Computed values

We ran r2SCAN+rVV10 on nickeline (NiAs) (P63/mmc) and found that its magnetic moment is 0.00 μB/formula unit.
We ran HSE06 on MnFe8Pt3 (Pmmm, orthorhombic) (remark: not the ground state; doubtful: it relaxed to a cell whose proportions differ from the given one's by over 8%) and found that its magnetic moment is 30.51 μB/formula unit.
When NiPdO4 (P2/m) is calculated with r2SCAN+rVV10, the magnetic moment is 0.00 μB/formula unit.
When ZnSiO2 (P-6m2, hexagonal) is calculated with r2SCAN, the magnetic moment is 0.00 μB/formula unit.
When Na2PtZrO5 (Pnma, orthorhombic) is calculated with r2SCAN, the magnetic moment is 0.00 μB/formula unit.
We ran r2SCAN on Ca3Fe2C2H (I-4m2, tetragonal) and found that its magnetic moment is 0.00 μB/formula unit.
We ran r2SCAN on Er3Rh3Ga8 (Immm, orthorhombic) (remark: 4f moments left out) and found that its magnetic moment is 0.00 μB/formula unit.
We ran HSE06 on LiMgGaTeO6 (R3, rhombohedral) and found that its magnetic moment is 0.00 μB/formula unit.